## ordered Ba2SeI0.5Br0.5 (#10)
r2SCAN+rVV10 results
hyperbolic spectral bandwidth Δ(ħω): 0.00 eV
interband ε_2 averaged over 800–2500 nm: 2.5

## MnIrPdAl (I-4m2)
DFT (r2SCAN) results
hyperbolic spectral bandwidth Δ(ħω): 0.00 eV
interband ε_2 averaged over 800–2500 nm: 35

## Hf2BCl2 (#166)
r2SCAN+rVV10 results
hyperbolic spectral bandwidth Δ(ħω): 1.00 eV
interband ε_2 averaged over 800–2500 nm: 0.66

## Sr2NiPt3Ge4 (#115)
DFT (r2SCAN) results
hyperbolic spectral bandwidth Δ(ħω): 0.00 eV
interband ε_2 averaged over 800–2500 nm: 38

## K3Pd2H4 (Cmcm)
DFT (r2SCAN) results
hyperbolic spectral bandwidth Δ(ħω): 1.02 eV
interband ε_2 averaged over 800–2500 nm: 0.48

## Sc6GaSe3S2 (#12)
DFT (r2SCAN) results
hyperbolic spectral bandwidth Δ(ħω): 0.00 eV
interband ε_2 averaged over 800–2500 nm: 17

## Pt4AuIn (#11)
DFT (r2SCAN) results
hyperbolic spectral bandwidth Δ(ħω): 0.00 eV
interband ε_2 averaged over 800–2500 nm: 44

## LaBiScO2 (#63)
DFT (r2SCAN) results
hyperbolic spectral bandwidth Δ(ħω): 1.49 eV
interband ε_2 averaged over 800–2500 nm: 0.81